Task: estimate the r²SCAN result for Sr3Pd2Ag4 [#12].
Answer: bare conduction-electron plasma energy Ep 4.69 eV, minimum unscreened plasma energy over polarizations 3.67 eV, energy of the lowest plasmon mode 6.93 eV, plasmonic FOM (−Re ε/Im ε) at 633 nm 0.18, solar absorptance at zero transmittance 44 % and visible transmittance T_vis at a film thickness of 10 nm 36 %